{"formula": "As2HfMn6Sn4", "sg": "P6/mmm", "case": "double counting: fixed, kelvin: 600", "xc": "PBEsol+DMFT at 600 K with a fixed double counting, paramagnetic", "PM-state E_gap (DMFT) [eV]": 0.0, "largest persistent on-site moment along one axis in the paramagnetic DMFT solution [Bohr magnetons]": 3.1, "largest single-axis instantaneous local moment from dynamical mean-field theory [Bohr magnetons]": 3.37}
{"formula": "NiO3Tc", "sg": "R-3", "xc": "r²SCAN+U", "ρ [g cm⁻³]": 6.51}
{"formula": "L12 MnNi3", "observed": "ordered moment = 3.18 μB (powder, for Mn, ordered, W = 0.905, neutron diffraction), saturation magnetisation = 1.13 T (aged for maximum atomic ordering, approximate value)", "xc": "r²SCAN", "maximum magnetic moment on an individual atom [Bohr magnetons]": 3.54, "μ_0M_s [T]": 1.45, "magnitude of the spin polarization at the Fermi level [%]": 30}
{"formula": "C4FeLu2", "sg": "Ibam", "xc": "r²SCAN", "ρ [g cm⁻³]": 8.96, "energy above the convex hull of competing phases [meV per atom]": 5, "cohesion energy [eV per atom]": 6.60, "N(E_F) [per eV per atom]": 0.06}
{"formula": "BLaMo2Si2", "sg": "P4/mmm", "xc": "r²SCAN", "E_form [eV per atom]": -0.5}
{"formula": "BrCd2Cl4Li", "sg": "R3m", "xc": "r²SCAN+D4", "E_form [eV per atom]": -1.5}
{"formula": "B2O6U", "sg": "C2/c", "observed": "density = 5.1 g/cm³ (calculated from X-ray cell, X-ray diffraction)", "xc": "r²SCAN", "ρ [g cm⁻³]": 5.03, "energy above the convex hull of competing phases [meV per atom]": -25, "cohesion energy [eV per atom]": 6.75}
{"formula": "BaLa4Y5", "sg": "P-6m2", "xc": "PBE", "net magnetization [μB/atom]": 0.0}
{"formula": "zinc-blende CdSe", "sg": "F-43m", "observed": "band gap = 1.7 eV (zincblende, 300 K)", "xc": "HSE06", "calculated lowest direct band-gap energy E_dir [eV]": 1.237}
{"formula": "S3SrTeZr2(001) surface", "sg": "I4/mmm", "xc": "r²SCAN+rVV10", "surface energy [J m⁻²]": 0.3}
{"formula": "FeS2Tl", "sg": "P4_2/mmc", "xc": "r²SCAN+rVV10", "highest hole effective mass in any crystal direction [mₑ]": 14.16, "energy separation between the highest and second-highest valence bands at the VBM k-point [eV]": 0.01, "closest approach in energy of the next band to the lowest conduction band in the vicinity of the CBM [eV]": 0.00, "smallest separation ΔE_min to the next band for near-edge hole states [eV]": 0.00}
{"formula": "NRuW", "sg": "P4/nmm", "xc": "PBEsol", "volume per atom [Å^3/atom]": 11}
{"formula": "CsCl-type CaTl", "sg": "Pm-3m", "xc": "r²SCAN+rVV10", "maximum plasma frequency over all directions [eV]": 6.85, "range of the plasma energy ħω_p over all directions (highest minus lowest) [eV]": 0.00}
{"formula": "AsBeNa", "sg": "P6_3/mmc", "xc": "r²SCAN+rVV10", "shear modulus [GPa]": 39, "E [GPa]": 92}
{"formula": "BrClPd", "sg": "P2_1/c", "xc": "r²SCAN", "ion-clamped dielectric constant (r²SCAN)": 8.80}
{"formula": "FeO6PbSr2", "sg": "P2_1/c", "xc": "r²SCAN+rVV10", "ρ [g cm⁻³]": 6.82, "energy above the convex hull of competing phases [meV per atom]": 61, "cohesion energy [eV per atom]": 5.02}